crystal & space group & case & functional & mean lattice thermal conductivity in grains of 50 nm at 300 K by the Boltzmann equation in a learned potential [W/(m K)] \\
\hline
RaMg$_2$P$_2$ & P$\bar{3}$m1 & temperature: 300, grain: 50 & Boltzmann equation in PET-MAD, on a structure that the potential relaxed and DFT didn't & 2.66 \\